DFT results

Crystal  Symmetry  Functional  Average Cr spin magnetic moment within the atomic sphere [Bohr magnetons]
tetragonal CrNiIr6  P4/mmm, tetragonal  r²SCAN  2.27